{"formula": "α-PdCl2", "sg": "Pnnm", "xc": "r2SCAN+rVV10", "field gradient Vzz at Cl [10²¹ V/m²]": -19.17, "asymmetry η of the gradient at Cl": 0.24, "quadrupole resonance frequency of ³⁵Cl [MHz]": 19.12, "quadrupole coupling of ³⁵Cl [MHz]": 37.88}
{"formula": "AgBrCl₆", "sg": "R-3", "xc": "r2SCAN+rVV10", "field gradient Vzz at Cl [10²¹ V/m²]": 31.91, "asymmetry η of the gradient at Cl": 0.22, "quadrupole resonance frequency of ³⁵Cl [MHz]": 31.78, "quadrupole coupling of ³⁵Cl [MHz]": 63.04}